Simulation summary

Compound & Symmetry & Method & Result \\
\hline
AcIBr2 & Cmcm & r2SCAN+rVV10 & normalized first moment of the occupied Br 4p projected density of states about the VBM -2.27 eV \\
NaIn$_{2}$CrCl$_{6}$ & P2$_{1}$/c, #14 & r2SCAN+U+rVV10 & normalized first moment of the occupied Cl 3p projected density of states about the VBM -2.75 eV \\
Cu$_{13}$SnVAs$_{2}$S$_{16}$ & Cc, #9 & r2SCAN & normalized first moment of the occupied V 3d projected density of states about the VBM -3.17 eV; per-atom electron population of the occupied As(4s) states 1.6; normalized first moment of the occupied As 4s projected density of states about the VBM -13.14 eV; per-atom electron population of the occupied As(4p) states 2.7; per-atom electron population of the occupied S(3p) states 4.8; normalized first moment of the occupied S 3p projected density of states about the VBM -4.36 eV \\
SnAtCl & Pnma, #62 & r2SCAN+rVV10 & normalized first moment of the occupied Cl 3p projected density of states about the VBM -3.13 eV \\
Cs$_{2}$NaCmBr$_{6}$ & Fm$\bar{3}$m, #225 & r2SCAN+rVV10 & normalized first moment of the occupied Br 4p projected density of states about the VBM -1.22 eV \\
ThMo$_{6}$S$_{8}$ & R$\bar{3}$, #148 & r2SCAN & normalized first moment of the occupied S 3p projected density of states about the VBM -4.11 eV \\
Cu2MgSiSeS3 & Cm & r2SCAN & normalized first moment of the occupied S 3p projected density of states about the VBM -4.19 eV \\
TlHgVCl4 & P21/m & r2SCAN+U+rVV10 & normalized first moment of the occupied V 3d projected density of states about the VBM -2.41 eV; per-atom electron population of the occupied Cl(3p) states 5.4; normalized first moment of the occupied Cl 3p projected density of states about the VBM -3.17 eV \\
Al$_{2}$GeSe & I$\bar{4}$2d, #122 & r2SCAN & normalized first moment of the occupied Se 4p projected density of states about the VBM -3.99 eV \\
NaInTe & Cmcm, #63 & r2SCAN+rVV10 & normalized first moment of the occupied Te 5p projected density of states about the VBM -2.98 eV \\
Tl$_{2}$AuBr$_{5}$ & C2/m, #12 & r2SCAN+rVV10 & normalized first moment of the occupied Br 4p projected density of states about the VBM -1.82 eV \\
C$_{8}$H$_{5}$NiS$_{5}$ & P2$_{1}$, #4 & r2SCAN+rVV10 & normalized first moment of the occupied S 3p projected density of states about the VBM -3.89 eV \\
CsCrP$_{2}$S$_{7}$ & C2, #5 & r2SCAN & normalized first moment of the occupied S 3p projected density of states about the VBM -2.46 eV \\
Na3CdIn3Br8 & R-3m & r2SCAN+rVV10 & normalized first moment of the occupied Br 4p projected density of states about the VBM -2.42 eV \\
Cu$_{2}$TeCl$_{6}$ & R$\bar{3}$, #148 & r2SCAN+rVV10 & normalized first moment of the occupied Cl 3p projected density of states about the VBM -3.72 eV \\
ordered K$_{1.5}$Na$_{0.5}$PaTe$_{3}$ & C2/m, #12 & r2SCAN+rVV10 & normalized first moment of the occupied Te 5s projected density of states about the VBM -10.65 eV; per-atom electron population of the occupied Te(5p) states 4.7; normalized first moment of the occupied Te 5p projected density of states about the VBM -2.23 eV \\